Simulation summary

Compound  Space group  Method  Hole mass m$_h$ along the layers [m_e]  m$_h$* (DOS) [m_e]  Hole effective density of states (Nv) at 300 K [cm^-3]  Energy offset ΔE to the next same-spin valence band [eV]  Energy offset to the valence-band maximum of the other spin channel [eV]
NiC$_6$N$_2$H$_4$Br$_2$  Pmc2$_1$, #26  r2SCAN+rVV10  0.77  4.1  2.1e+20  0.00  0.52
Br6 In1 Pb1 Ti1  P1, #1  r2SCAN+U+rVV10  2.7  2.1  7.6e+19  0.64  0.48